{"compound": "Sc10Sn3Bi3", "space_group": "P-62m", "method": "DFT-r2SCAN", "mean atoms-in-molecules (AIM) basin volume for Sc [Å3]": 14.8, "mean atoms-in-molecules (AIM) basin volume for Sn [Å3]": 39.0, "mean atoms-in-molecules (AIM) basin volume for Bi [Å3]": 38.9}
{"compound": "Y3CuAl4", "space_group": "No. 59", "method": "DFT-r2SCAN", "mean atoms-in-molecules (AIM) basin volume for Y [Å3]": 18.0, "mean atoms-in-molecules (AIM) basin volume for Cu [Å3]": 24.1, "mean atoms-in-molecules (AIM) basin volume for Al [Å3]": 24.4}
{"compound": "Ba2TeBr2", "space_group": "No. 164", "method": "r²SCAN+rVV10", "mean atoms-in-molecules (AIM) basin volume for Ba [Å3]": 28.8, "mean atoms-in-molecules (AIM) basin volume for Te [Å3]": 57.0, "mean atoms-in-molecules (AIM) basin volume for Br [Å3]": 39.8}
{"compound": "CaCuIn4", "space_group": "No. 63", "method": "DFT-r2SCAN", "mean atoms-in-molecules (AIM) basin volume for Ca [Å3]": 15.3, "mean atoms-in-molecules (AIM) basin volume for Cu [Å3]": 17.6, "mean atoms-in-molecules (AIM) basin volume for In [Å3]": 26.4}
{"compound": "Ba7AgBi2O2", "space_group": "No. 139", "method": "r²SCAN+rVV10", "mean atoms-in-molecules (AIM) basin volume for Ba [Å3]": 30.1, "mean atoms-in-molecules (AIM) basin volume for Ag [Å3]": 50.8, "mean atoms-in-molecules (AIM) basin volume for Bi [Å3]": 61.3, "mean atoms-in-molecules (AIM) basin volume for O [Å3]": 16.7}
{"compound": "Remeika phase Sm3Rh4Sn13", "method": "DFT-r2SCAN", "mean atoms-in-molecules (AIM) basin volume for Sm [Å3]": 19.8, "mean atoms-in-molecules (AIM) basin volume for Rh [Å3]": 20.8, "mean atoms-in-molecules (AIM) basin volume for Sn [Å3]": 24.3}
{"compound": "Rb2CoCrSe4", "space_group": "No. 70", "method": "r²SCAN+rVV10", "mean atoms-in-molecules (AIM) basin volume for Rb [Å3]": 28.2, "mean atoms-in-molecules (AIM) basin volume for Co [Å3]": 13.6, "mean atoms-in-molecules (AIM) basin volume for Cr [Å3]": 11.6, "mean atoms-in-molecules (AIM) basin volume for Se [Å3]": 36.7}
{"compound": "YMn9Fe3", "space_group": "No. 12", "method": "DFT-r2SCAN", "mean atoms-in-molecules (AIM) basin volume for Y [Å3]": 15.5, "mean atoms-in-molecules (AIM) basin volume for Mn [Å3]": 14.4, "mean atoms-in-molecules (AIM) basin volume for Fe [Å3]": 14.6}
{"compound": "Ra2MgMoO6", "space_group": "No. 225", "method": "DFT-r2SCAN", "mean atoms-in-molecules (AIM) basin volume for Ra [Å3]": 23.5, "mean atoms-in-molecules (AIM) basin volume for Mg [Å3]": 5.0, "mean atoms-in-molecules (AIM) basin volume for Mo [Å3]": 8.4, "mean atoms-in-molecules (AIM) basin volume for O [Å3]": 13.1}
{"compound": "Hf3RhIr2Al3", "space_group": "No. 189", "method": "DFT-r2SCAN", "mean atoms-in-molecules (AIM) basin volume for Hf [Å3]": 13.4, "mean atoms-in-molecules (AIM) basin volume for Rh [Å3]": 29.3, "mean atoms-in-molecules (AIM) basin volume for Ir [Å3]": 28.9, "mean atoms-in-molecules (AIM) basin volume for Al [Å3]": 8.3}
{"compound": "V11Pt", "space_group": "No. 71", "method": "DFT-r2SCAN", "mean atoms-in-molecules (AIM) basin volume for V [Å3]": 12.5, "mean atoms-in-molecules (AIM) basin volume for Pt [Å3]": 22.4}
{"compound": "SrLa2SnC", "space_group": "No. 123", "method": "DFT-r2SCAN", "mean atoms-in-molecules (AIM) basin volume for Sr [Å3]": 20.0, "mean atoms-in-molecules (AIM) basin volume for La [Å3]": 25.7, "mean atoms-in-molecules (AIM) basin volume for Sn [Å3]": 53.8, "mean atoms-in-molecules (AIM) basin volume for C [Å3]": 19.9}
{"compound": "Mg7Si8O22F2", "space_group": "Pnnm", "method": "DFT-r2SCAN", "mean atoms-in-molecules (AIM) basin volume for Mg [Å3]": 4.7, "mean atoms-in-molecules (AIM) basin volume for Si [Å3]": 2.7, "mean atoms-in-molecules (AIM) basin volume for O [Å3]": 15.9, "mean atoms-in-molecules (AIM) basin volume for F [Å3]": 15.1}
{"compound": "Ca2Pd5Ga2Al", "space_group": "No. 127", "method": "DFT-r2SCAN", "mean atoms-in-molecules (AIM) basin volume for Ca [Å3]": 13.1, "mean atoms-in-molecules (AIM) basin volume for Pd [Å3]": 22.3, "mean atoms-in-molecules (AIM) basin volume for Ga [Å3]": 13.9, "mean atoms-in-molecules (AIM) basin volume for Al [Å3]": 8.9}
{"compound": "Y2InSn3", "space_group": "Cmmm", "method": "DFT-r2SCAN", "mean atoms-in-molecules (AIM) basin volume for Y [Å3]": 17.3, "mean atoms-in-molecules (AIM) basin volume for In [Å3]": 26.3, "mean atoms-in-molecules (AIM) basin volume for Sn [Å3]": 31.5}
{"compound": "YZnAl", "space_group": "P-6m2", "method": "DFT-r2SCAN", "mean atoms-in-molecules (AIM) basin volume for Y [Å3]": 16.6, "mean atoms-in-molecules (AIM) basin volume for Zn [Å3]": 25.5, "mean atoms-in-molecules (AIM) basin volume for Al [Å3]": 19.5}
{"compound": "Na2FeReO6", "space_group": "No. 148", "method": "r²SCAN+U", "mean atoms-in-molecules (AIM) basin volume for Na [Å3]": 7.9, "mean atoms-in-molecules (AIM) basin volume for Fe [Å3]": 7.4, "mean atoms-in-molecules (AIM) basin volume for Re [Å3]": 8.5, "mean atoms-in-molecules (AIM) basin volume for O [Å3]": 13.1}
{"compound": "Sr5Zn2In", "space_group": "No. 140", "method": "DFT-r2SCAN", "mean atoms-in-molecules (AIM) basin volume for Sr [Å3]": 26.3, "mean atoms-in-molecules (AIM) basin volume for Zn [Å3]": 43.9, "mean atoms-in-molecules (AIM) basin volume for In [Å3]": 76.7}
{"compound": "Pt2Cu", "space_group": "No. 62", "method": "DFT-r2SCAN", "mean atoms-in-molecules (AIM) basin volume for Pt [Å3]": 16.0, "mean atoms-in-molecules (AIM) basin volume for Cu [Å3]": 10.7}
{"compound": "Na6ZrO5", "space_group": "No. 107", "method": "DFT-r2SCAN", "mean atoms-in-molecules (AIM) basin volume for Na [Å3]": 8.7, "mean atoms-in-molecules (AIM) basin volume for Zr [Å3]": 11.5, "mean atoms-in-molecules (AIM) basin volume for O [Å3]": 19.1}
{"compound": "CrN", "space_group": "No. 187", "method": "DFT-r2SCAN", "mean atoms-in-molecules (AIM) basin volume for Cr [Å3]": 7.8, "mean atoms-in-molecules (AIM) basin volume for N [Å3]": 9.2}
{"compound": "Sc6Te2S", "space_group": "No. 12", "method": "DFT-r2SCAN", "mean atoms-in-molecules (AIM) basin volume for Sc [Å3]": 16.8, "mean atoms-in-molecules (AIM) basin volume for Te [Å3]": 36.4, "mean atoms-in-molecules (AIM) basin volume for S [Å3]": 25.0}
{"compound": "La8Y2Mg", "space_group": "C2/m", "method": "DFT-r2SCAN", "mean atoms-in-molecules (AIM) basin volume for La [Å3]": 36.5, "mean atoms-in-molecules (AIM) basin volume for Y [Å3]": 36.1, "mean atoms-in-molecules (AIM) basin volume for Mg [Å3]": 33.0}
{"compound": "TlBa4SbO8", "space_group": "No. 65", "method": "DFT-r2SCAN", "mean atoms-in-molecules (AIM) basin volume for Tl [Å3]": 14.5, "mean atoms-in-molecules (AIM) basin volume for Ba [Å3]": 24.5, "mean atoms-in-molecules (AIM) basin volume for Sb [Å3]": 8.8, "mean atoms-in-molecules (AIM) basin volume for O [Å3]": 15.0}